DFT results

cubic RuSe2
functional: r2SCAN
theoretical density: 8.08 g/cc
cohesive energy per atom: 4.31 eV/atom
experiment: density 8.25 g/cm³ (pyrite), cohesive energy 4.59 eV per atom (heats of formation)